compound  space group  system  theory  remark  surface formation energy [J/m2]
PS2  P21  (010) surface  r2SCAN+rVV10  -  0.17
Nb2Ni  I4/mcm  (100) surface, non-spin-polarized  DFT-r2SCAN  -  2.66
Ni5Cu  P-6m2  (11-20) surface, 7.4 Å film  EAM (force field)  -  3.25
Cs4F9NaO3SnW  P3m1  (10-10) surface  DFT-r2SCAN  -  0.24
Cd3ZnSTe3  R3m  (11-20) surface, 8.8 Å film  DFT-HSE06  -  0.21
NdPd2Sn2  P4/nmm  (111) surface  DFT-r2SCAN  -  1.07
Ga3Os  P42/mnm  (111) surface  DFT-r2SCAN  may be polar  1.46
PF5 (phosphorus(V) fluoride)  P63/mmc  (10-11) surface  r2SCAN+rVV10  -  0.11